DFT results

compound	space group	case	functional	remark	result
tetragonal samarium oxybromide	P4/nmm	-	OFR2	doubtful: the average over energy may be far from the value at the Fermi level itself, and can even change the other way	density of states within about 0.4 eV of the Fermi level 1.353 states/eV per atom
orthorhombic ZrRh	Cmmm	-	LDA	-	density of states within about 0.4 eV of the Fermi level 0.887 states/eV per atom
cubic MgLaCuGa	F-43m	-	r²SCAN+SOC	-	density of states within about 0.4 eV of the Fermi level 0.405 states/eV per atom
ZrTiCo2Si2	Imma	-	HSE12s	-	density of states within about 0.4 eV of the Fermi level 0.438 states/eV per atom; highest zone-centre vibration of the computed cell 446.2 cm⁻¹; energy of mixing from ZrCoSi and TiCoSi in the P4/nmm structure 26.45 meV/atom
Sc6CuAuAl4	I4/mmm	-	r²SCAN+SOC	-	density of states within about 0.4 eV of the Fermi level 0.615 states/eV per atom
Mg14InBi	P4/mmm	neutral Mg interstitial, 32-atom cell	r2SCAN	-	density of states within about 0.4 eV of the Fermi level 0.384 states/eV per atom
monoclinic Ca8CuNi3	Pm	-	SCAN+rVV10	-	density of states within about 0.4 eV of the Fermi level 0.757 states/eV per atom
WNi3	I4/mmm	neutral W vacancy, 36-atom cell	PBEsol	-	density of states within about 0.4 eV of the Fermi level 0.643 states/eV per atom
corundum-type titanium(III) oxide	R-3c	C replacing O (C_O), 1 in 24	r2SCAN	doubtful: the average over energy may be far from the value at the Fermi level itself, and can even change the other way	density of states within about 0.4 eV of the Fermi level 0.403 states/eV per atom
tetragonal TiNi2Si2	I4/mmm	Al replacing Si (Al_Si), 10% Al	PBEsol	-	density of states within about 0.4 eV of the Fermi level 0.704 states/eV per atom
monoclinic V2Nb2O7	C2/m	-	PBEsol	-	density of states within about 0.4 eV of the Fermi level 0.553 states/eV per atom; spin polarisation near the Fermi level 58.61 %; largest spin moment on one atom 1.945 μB
monoclinic SnGe5C2	Cm	N replacing C (N_C) (next to 2 Ge and 2 Sn), 1 in 8	PBEsol	doubtful: it relaxed to a cell whose proportions differ from the given one's by over 8%	density of states within about 0.4 eV of the Fermi level 0.144 states/eV per atom
La2ScPd4Sb3	P-4m2	-	vdW-DF-cx	-	density of states within about 0.4 eV of the Fermi level 0.532 states/eV per atom
ZrRh2Cu	Fm-3m	neutral Zr-on-Cu antisite, 32-atom cell	WC	-	density of states within about 0.4 eV of the Fermi level 0.487 states/eV per atom
monoclinic Cd5SnS5Se	Pm	-	PBEsol	-	density of states within about 0.4 eV of the Fermi level 0.110 states/eV per atom
Hf2ZrTiSi8	C222	-	r2SCAN	-	density of states within about 0.4 eV of the Fermi level 0.308 states/eV per atom